Simulation summary

trigonal Al2 As2 K2 O7 in P-3m1, no. 164 was studied in r2SCAN+rVV10, where its phonon energy under which nine tenths of the ions' screening lies equals 106 meV.